Calculated properties

BaSi2 in P4332 | PBEsol | conventional cell volume: 295.5 Å³ | number of formula units Z: 4
cubic iron palladium rhodium germanide (FePdRhGe) in F-43m, #216 | HISS | unit cell volume: 220.9 Å³ | number of atoms in the cell: 16
SnGe in I-4m2 | PET-MAD-S 1.6 (machine-learned potential) | unit cell volume: 93.55 Å³ | number of atoms in the cell: 4 | volume per atom: 23.39 Å³
monoclinic Mo5S6Se4 in Cm, #8 | rVV10 | unit-cell volume: 589.6 Å³ | number of formula units Z: 2
monoclinic copper gallium tungsten oxide (CuGaW2O8) in P2, #3 | PET-OMat-S (machine-learned potential) | unit cell volume: 135.0 Å³ | number of formula units Z: 1 | volume per atom: 11.25 Å³
cubic Ba-Pd-Al compound BaPdAl in P2_13, #198 | r2SCAN | cell volume (Z = 4): 333.0 Å³
LaTaON2 in Fmmm | HSE06 | volume of the conventional unit cell: 520.8 Å³ | number of formula units Z: 8
Co11Pd3 in P3m1 | MACE-MPA-0 (machine-learned potential) | cell volume (Z = 1): 168.4 Å³ | volume per atom: 12.03 Å³